[DFT (r2SCAN)] intermetallic FePd₇ (No. 225), (1 1 1) facet (remark: on the FePd3 side of (111), next to Pd): CH₄ dissociation barrier starting from the gas-phase molecule at the r2SCAN level = 0.784 eV, DFT-r2SCAN reaction barrier for CH₄ dissociation from the adsorbed molecular precursor = 0.88 eV, r2SCAN transition-state energy for CH₄ dissociation = 0.78 eV, r2SCAN dissociative adsorption energy of CH₄ (adjacent fragments) = 0.26 eV